Computed values

Crystal; Space group; Theory; Remark; Result
L12 CoNi₃; -; DFT (PBEsol); -; net moment 3.61 μB/formula unit
CuCoSe₂; P4̄m2, no. 115; r2SCAN+rVV10; not the ground state; total spin moment 2.92 μB per formula unit